DFT results

| Crystal | Symmetry | System | Functional | Remark | Result | lab value |
|---|---|---|---|---|---|---|
| YInSnTe₃ (yttrium indium tin telluride) | P3m1 | - | r2SCAN+rVV10 | - | bulk modulus B 35 GPa | - |
| GeNb₂SiSb₂ | P4̄m2 | - | GGA-PBEsol | - | cell volume per atom 18.3 Å³/atom | - |
| a-(La₂O₃)₀.₃₇₄(HfO₂)₀.₄₇₃(Al₂O₃)₀.₁₅₃ | - | - | r2SCAN with HSE06's shift | a learned potential made the glass | calculated Tauc bandgap E_g 5.491 eV; n (λ = 633 nm) 2.004 | - |
| C₃₀H₂₆Cu₃N₄O₁₀ | P1̄ | - | r2SCAN+rVV10 | - | energy above hull (E_hull) 274 meV/atom; atomization energy per atom 5.04 eV/atom; D_calc 1.90 g/cm3 | - |
| ScIn₂N₃ (scandium indium nitride) | Pnma | spin-paired calculation | r²SCAN | - | cell volume per atom 13.8 Å³/atom | - |
| Zn-Al compound Zn₈Al | I4/mmm | - | r²SCAN | - | Drude plasma frequency 9.15 eV; square root of the mean-square Fermi velocity 14.3 ×10⁵ m/s; ρ_0λ product 8.90 ×10⁻¹⁶ Ω m²; ħω_p,min 6.83 eV; maximum plasma frequency 10.11 eV; ρ × λ (best axis) 7.60 ×10⁻¹⁶ Ω m² | - |
| Sr-Cu-In compound Sr₃Cu₂In₄ | C2/m | - | HSE06 | - | density of electronic states g(E) within roughly 0.2 eV on either side of the Fermi level 0.410 states/eV per atom | - |
| Te | R-3m | - | r2SCAN+rVV10 | - | energy above hull (E_hull) 88 meV/atom; atomization energy per atom 2.42 eV/atom; D_calc 6.20 g/cm3; formation energy with SOC 0.092 eV/atom | Te (P3121): cohesive energy 197 kJ/mol (atomisation energy); Te (amorphous): formation enthalpy 2.7 kcal/mol, or 0.117 eV/atom (298 K, relative to crystalline Te); Te (rhombic (as listed), metallic): density 6.25 g/cm³ |
| Ni₃V₂O₈ (nickel vanadium oxide) | Cmce | - | PBE0 | - | formation energy per atom -2.06 eV/atom | - |
| Cs2NaNiCl6 | P-3m1 | - | r2SCAN+U+rVV10 | - | DOS(E_F) 0.30 per eV per atom | - |
| ZrTiSe₄ (zirconium titanium selenide) | P2/m | electron carriers | r2SCAN+SOC | The undoped crystal's own electrons and holes change the coefficient by 10 μV/K or more up to 10²⁰ per cm³ at 300 K, up to 10²⁰ at 600 K and up to 10²¹ at 900 K, and the second set's often at heavier doping and lower temperature too. Those values, of which some even have their sign reversed, hang on the overlap, and on giving electrons and holes the same relaxation time. r2SCAN can close a real gap. HSE06 gives these bands a gap of 0.23 eV | maximum PF/τ at room temperature 18 ×10¹⁰ W/(m K² s); maximum PF/τ at 600 K 47 ×10¹⁰ W/(m K² s); maximum PF/τ at 900 K 56 ×10¹⁰ W/(m K² s) | - |
| Sr10Bi4O3 | I4/mmm | (103) surface, ending in SrO over Sr | r2SCAN+rVV10 | - | work function Φ 2.68 eV | - |
| Zr10MnSb5 | I422 | - | r²SCAN | - | net magnetization 0.00 Bohr magnetons per atom | - |
| La₂OI₃ | C2/m | - | r2SCAN+rVV10 | - | exfoliation energy per unit area 14.3 meV/Å^2; exfoliation energy per atom 54 meV/atom; monolayer IP 4.21 eV | - |
| monoclinic PbSeO₄ | - | evaluated at temperature T = 300 K | r²SCAN | - | cubic anharmonic force as a percentage of the harmonic force at classical thermal displacements 15; percent 4-phonon contribution to τ⁻¹ of heat-carrying phonons 19; percentage of lattice thermal conductivity from wave-like tunnelling 36 | - |
| Au-Al compound Au₅Al | P6̄2m | (101̄0) facet, 17.2-Å-thick slab | HSE12s | - | density of electronic states g(E) within roughly 0.2 eV on either side of the Fermi level 0.283 states/eV per atom | - |
| TaVB₃ (tantalum vanadium boride) | Cmcm | - | r²SCAN | - | orbital-resolved DOS at E_F for Ta 5d (eV⁻¹ per Ta atom) 0.44; orbital-resolved DOS at E_F for V 3d (eV⁻¹ per V atom) 1.05; orbital-resolved DOS at E_F for B 2p (eV⁻¹ per B atom) 0.075 | - |
| P4/mmm MnPd(001)/Fm3̄m Ar(100) interface | - | - | r2SCAN+rVV10 | - | minimum interfacial distance 3.37 angstrom; interface dipole (ID) 0.49 eV | - |
| ZnCrO₅As | Pnma | - | HSE06 | - | maximum magnitude of the atomic-sphere moment μ(Cr) 2.45 μ_B | - |
| MoOCl₂ | C2/m | - | PBE0 | in its own antiferromagnetic order | net magnetization 0.00 Bohr magnetons per atom | - |
| chalcopyrite AgGaS2 | I-42d | Ga vacancy, in the growth that favours it most | r2SCAN with HSE06 band edges | further charges may be stable | E_form at the VBM (q = -3) 6.08 eV | - |
| Cu₂WO₅ (copper tungsten oxide) | C2/m | - | r2SCAN+U | - | cell volume per atom 13.5 Å³/atom | - |
| Zr-Cu compound Zr₃Cu | Imm2 | - | r²SCAN | - | cell volume per atom 20.3 Å³/atom | - |
| YB2C2 | P4/mbm | - | r²SCAN | - | room-temperature resistivity 17.0 micro-ohm cm | - |
| SrCaSe₄ (strontium calcium selenide) | C2/m | - | r²SCAN | - | D_calc 4.318 g/cm3; avg. NN distance r_NN 2.794 angstrom; a 7.805 angstrom; unit cell dimension b 5.640 angstrom; c-axis length 7.759 angstrom; conventional unit-cell parameter β 92.83 ° | - |
| amorphous Si18.6Al10.2Mg10.2Sr5.3O31.2N24.5 | - | - | r2SCAN+rVV10 | a learned potential made the glass | electronic dielectric constant 3.29; static permittivity ε_s 9.83 | - |
| AgTaF₆ (silver tantalum fluoride) | P4₂/mcm | - | r²SCAN | - | static relative permittivity 10.7 | - |
| Cmce Ga(100) contact on Fm3̄m NaI(100) | - | - | r2SCAN+rVV10 with HSE06 band edges | this method failed a lab check: a barrier's change between two metals on one substrate | electron injection barrier 2.56 eV; hole injection barrier 1.91 eV | - |
| Ga5As3S3 | Pmm2 | Ni on Ga's site, site 1a at 0 0 0 | r2SCAN with HSE06 band edges | - | no-phonon line energy for electron trapping by the defect in charge state 0 1.23 eV; lattice relaxation energy for electron capture by the 0 charge state 0.22 eV; average phonon energy ⟨ħω⟩ for electron trapping at a defect of charge 0 23 meV; lower limit on the Huang–Rhys factor for electron capture by a center of charge 0 9.5; classical barrier for nonradiative electron capture in the 0 charge state 1.18 eV; photoluminescence peak energy for radiative recombination of a conduction-band electron with the defect in charge state 0 1.01 eV | - |
| MnNa₄SbO₆ | P1 | - | r2SCAN+U | - | EFG tensor eigenvalue V_zz for Mn -4.03 ×10²¹ V/m²; η of the EFG at Mn 0.59; magnitude of the Mn quadrupole coupling constant 32.2 MHz; highest-frequency Mn NQR line 9.11 MHz; EFG tensor eigenvalue V_zz for Sb 6.81 ×10²¹ V/m²; η of the EFG at Sb 0.30 | - |
| LaFe2Br8 | Cm | - | r2SCAN+U+rVV10 | - | distance between the nearest iron and bromine atoms 2.29 angstrom; distance between the nearest lanthanum and bromine atoms 2.87 angstrom | - |
| I4/mcm CoSn₂(110)/R3̄c LaAlO₃(101̄1) interface | - | - | r2SCAN+rVV10 | - | minimum interfacial distance 2.10 angstrom; interface dipole (ID) 1.35 eV | - |